Computed values

| Compound | Symmetry | Theory | Free-carrier plasma frequency ω_p [eV] |
|---|---|---|---|
| 3R-Ta2CS2 | - | r2SCAN, from the optical spectrum | 2.21 |
| Li4Au2InGe | P-4m2 | r2SCAN, from the optical spectrum | 6.07 |